Crystal; Space group; Theory; Remark; Result
Mn3Al2Si3O12; Ia-3d; vdW-DF2; in its own antiferromagnetic order; total spin moment per formula unit 0.00 μB
Pd7Se4; P-43m; DFT-HSE06; -; total spin moment 0.85 μB per formula unit
Nb2Co2Ni; No. 71; DFT-r2SCAN; -; net magnetisation per formula unit 0.00 μ_B
europium hexaboride; No. 221; DFT-r2SCAN; -; magnetic moment 6.85 μB per formula unit
AlSbI5; No. 5; r2SCAN+rVV10; -; total magnetic moment per formula unit 0.00 μB
PrSbTe; No. 129; WC; other calculations of this phase find no net moment; magnetic moment 1.90 μB/formula unit
Zr4Mn5Ni3; No. 38; DFT-r2SCAN; -; magnetic moment 7.39 μB/formula unit
beta-manganese(II) sulfide; -; HSE06+D3; in its own antiferromagnetic order; net magnetisation per formula unit 0.00 μ_B